Computed values

When Ba₂Si₅N₈ [Pmn2₁] is calculated with DFT-r2SCAN, the largest phonon frequency in the Brillouin zone is 1169 cm⁻¹, the highest zone-center longitudinal optical phonon frequency is 1169 cm⁻¹, the first moment of the normalized phonon density of states is 517 cm⁻¹, the Debye temperature ΘD based on the mean phonon frequency ⟨ω⟩ is 992 K, the largest phonon band gap is 9 cm⁻¹ and the vibrational zero-point energy is 96.2 meV per atom.

When the magnesium cadmium zinc oxide Mg₂CdZnO₄ [Pmn2₁] is calculated with DFT-r2SCAN, the total magnetic moment per atom is 0.0 μB/atom.

When LaScZn₁₀ intermetallic [Pmmm] is calculated with DFT-r2SCAN, the ΔHf is -0.3 eV atom⁻¹.

We ran DFT-r2SCAN on BaAlSn intermetallic [P6̄m2] and found that its modulus of rigidity (G) is 28.8 GPa, its modulus of elasticity in tension is 70.2 GPa, its ν is 0.22, its D_calc is 4.81 g/cm³, its K is 39.9 GPa and its universal anisotropy index (5G_V/GR + KV/KR − 6) is 0.15.

We ran r2SCAN with HSE06 band edges on crystalline IrTa on an amorphous Al₂O₃ substrate, with 7 interfacial O atoms per nm² (remark: a learned potential made the glass; doubtful) and found that its hole Schottky barrier is 3.517 eV.

When Rh2GeSi [Pmn21] is calculated with DFT-r2SCAN, the average Bader charge of Rh is -0.59 e, the average Bader charge of Ge is 0.39 e and the average Bader charge of Si is 0.79 e.

When MnN₂Se₂ [C2/m] is calculated with r2SCAN+rVV10 (remark: metallic, and in good metals electrons carry most of the heat), the B/G is 1.53, the speed of sound (longitudinal) is 2.87 km s⁻¹, the S-wave velocity VS is 1.70 km s⁻¹, the average sound speed v_avg is 1.88 km s⁻¹, the Debye temperature is 203 K and the κ_min is 0.46 W m-1 K-1.

When the tantalum molybdenum antimonide TaMoSb [P4/nmm] is calculated with r2SCAN+rVV10, the electronic density of states at the Fermi level N(EF) is 0.56 per eV per atom.

We ran DFT-r2SCAN on Mo₃C₂H [Immm] and found that its modulus of rigidity (G) is 176 GPa and its modulus of elasticity in tension is 440 GPa.

We ran DFT-r2SCAN on the lithium iridium germanide Li₆Ir₂Ge [R3̄m] and found that its optical dielectric constant (real part, 633 nm) is -1.1 and its imaginary part of the relative permittivity at 633 nm is 19.

We ran r2SCAN+rVV10 on an YNi₂(100) [Fd3̄m]/Co₂Si(100) [Pnma] junction and found that its ideal work of separation is 3.99 J/m2, its shortest interfacial contact distance is 2.24 Å and its work function of the film minus that of the substrate is -1.37 eV.

When SrMgZn₂Ga₂ intermetallic [P3̄m1] is calculated with DFT-PBEsol, the density of electronic states g(E) within roughly 0.2 eV on either side of the Fermi level is 0.378 states/eV per atom.

When AlSi₆As [R3m] is calculated with r2SCAN+rVV10, the total magnetic moment per atom is 0.0 μB/atom.

When Ti₄NiPt intermetallic [P4/mmm] ((1+1) SL) is calculated with LAK (remark: doubtful: it includes the strain energy of another functional's geometry), the ΔHf is -0.5 eV atom⁻¹.

When Ag₂CdSnSe₂S₂ [Fmm2] is calculated with r2SCAN+rVV10 and r2SCAN (remark: signs depend on the cell's orientation), the piezoelectric polarisation per unit strain, e15 is -0.29 C/m², the piezoelectric polarisation per unit strain, e24 is 0.24 C/m², the piezoelectric polarisation per unit strain, e31 is -0.26 C/m², the piezoelectric polarisation per unit strain, e32 is 0.29 C/m² and the piezoelectric polarisation per unit strain, e33 is 0.00 C/m².

We ran r2SCAN+rVV10 on the cesium rubidium molybdenum sulfide CsRbMoS₄ [P2₁/m] and found that its dNN(Mo–S) is 2.18 Å, its dNN(Rb–S) is 3.29 Å and its dNN(Cs–S) is 3.57 Å.